Simulation summary

We ran r2SCAN with spin–orbit coupling on CB electrons in BiZnBa2P (P21/m) (remark: The undoped crystal's own electrons and holes change the coefficient by 10 μV/K or more up to 10¹⁹ per cm³ at 600 K and up to 10²⁰ at 900 K, and the second set's often at heavier doping and lower temperature too. Those values, of which some even have their sign reversed, hang on the gap, and on giving electrons and holes the same relaxation time. r2SCAN usually makes a gap too narrow. HSE06 gives these bands a gap of 0.64 eV) and found that its Seebeck coefficient at 900 K (doping 1e+18 per cm³) is 95 μV/K, its Seebeck coefficient at 900 K (doping 1e+19 per cm³) is -91 μV/K, its Seebeck coefficient at 900 K (doping 1e+20 per cm³) is -304 μV/K and its Seebeck coefficient at 900 K (doping 1e+21 per cm³) is -132 μV/K. We ran DFT-r2SCAN on Ag5As (Cmmm) and found that its resistivity times mean free path along worst axis is 16.5 ×10⁻¹⁶ Ω m².